DFT results

Compound  Space group  Theory  Result
TiPtGe  P63mc  r²SCAN+rVV10  cell volume V (Z = 2) 96.92 Å³; volume per atom 16.15 Å³
Ru  Im-3m  AM05  cell volume V 27.31 Å³; number of atoms in the cell 2
LiBH4  F-43m  rev-vdW-DF2  cell volume V 198.0 Å³; number of atoms in the cell 24
Ca2Co3As4  I4/mmm  DFT (PBE)  cell volume V (36 atoms) 627.8 Å³
CuHgO2  P21/c  r²SCAN+rVV10  cell volume V (8 atoms) 101.8 Å³; volume per atom 12.73 Å³
palladium selenite  P21/m  HSE06+D3  cell volume V (Z = 2) 148.4 Å³
BaFeRhP2  I-4m2  r2SCAN meta-GGA  cell volume V 189.0 Å³; number of formula units Z 2; volume per atom 18.90 Å³
TiAl3Co4  Im-3m  HSE06 hybrid DFT  cell volume V 183.8 Å³; number of formula units Z 2
CuAu-I ordered InGaAs2  P-4m2  DFT (PBEsol)  cell volume V 101.5 Å³; number of formula units Z 1
AlLaNi2As2  P-3m1  BLYP  cell volume V 109.1 Å³; number of atoms in the cell 6
wurtzite beryllium telluride  -  DFT-LDA  cell volume V (4 atoms) 85.16 Å³
KY2SbTe2  P-3m1  r2SCAN meta-GGA  cell volume V 202.1 Å³; number of formula units Z 1; volume per atom 33.69 Å³
Te2SeSO8  Cm  r²SCAN+D4  cell volume V (Z = 2) 359.2 Å³
Hf2CO  P4/mmm  r2SCAN meta-GGA  cell volume V (4 atoms) 48.06 Å³; volume per atom 12.01 Å³
Cd3Hg3S5Te  P3m1  Stillinger-Weber (force field)  cell volume V 315.7 Å³; number of atoms in the cell 12
In5P3S3  Cm  r²SCAN+rVV10  cell volume V 571.3 Å³; number of atoms in the cell 22
Ba3AgTe2O9  P-3m1  r2SCAN meta-GGA  cell volume V 226.6 Å³; number of formula units Z 1
epsilon-molybdenum trioxide  -  r²SCAN+rVV10  cell volume V (8 atoms) 98.76 Å³
GeSiN2O  Cm  MACE-MPA-0 (machine-learned potential)  cell volume V (20 atoms) 262.6 Å³
skutterudite Co2Sn3Se3  -  r2SCAN meta-GGA  cell volume V (hexagonal axes, Z = 12) 1994 Å³
Zr2N2S  P-3m1  r²SCAN+SOC  cell volume V (5 atoms) 72.98 Å³
TaNb2Ru5B2  P4/mbm  r2SCAN meta-GGA  cell volume V 265.4 Å³; number of formula units Z 2
MgCd2Se3  Cmc21  PET-OMAD-S (machine-learned potential)  cell volume V 659.4 Å³; number of formula units Z 4
thorium nitride iodide  P4/nmm  rVV10  cell volume V (6 atoms) 159.7 Å³; volume per atom 26.61 Å³